At the r2SCAN level, rhombohedral HgNi3RbS2 (R-3m) shows a volume of the conventional unit cell (hexagonal axes) of 466.2 Å³ and a number of formula units Z of 3. At the PBEsol level, HfZr (P-6m2) shows a cell volume of 44.15 Å³ and a number of atoms in the cell of 2. According to LDA, trigonal Ag7In3 (P3m1) has a conventional cell volume of 181.0 Å³, a number of formula units Z of 1 and a volume per atom of 18.10 Å³. At the PET-OMat-S (machine-learned potential) level, orthorhombic NiSc6Zn5 (Immm) shows a cell volume of 438.6 Å³ and a number of atoms in the cell of 24. At the r2SCAN level, NaCl-type LaP shows a volume of the unit cell of 223.8 Å³ and a number of atoms in the cell of 8. At the PET-MAD-S 1.6 (machine-learned potential) level, monoclinic NbPd2 (C2/m) shows a unit cell volume (6 atoms) of 93.85 Å³. At the PBEsol level, CdSnBiSb (I212121) shows a unit cell volume of 572.2 Å³ and a number of formula units Z of 4. At the PBEsol level, cubic Laves phase Ir2Sc shows a conventional cell volume (24 atoms) of 392.9 Å³. At the MACE-MPA-0 (machine-learned potential) level, trigonal Cd6SeTe5 (P3m1) shows a unit cell volume of 429.0 Å³, a number of atoms in the cell of 12 and a volume per atom of 35.75 Å³. At the PBE level, AlCu (R-3m) shows a cell volume (hexagonal axes, Z = 3) of 82.99 Å³ and a volume per atom of 13.83 Å³. According to r2SCAN, hexagonal BrHOSr (P6_3mc) has a unit-cell volume of 161.2 Å³ and a number of formula units Z of 2. According to rVV10, monoclinic HfS6SnZr (Cm) has a unit cell volume (18 atoms) of 420.6 Å³ and a volume per atom of 23.37 Å³.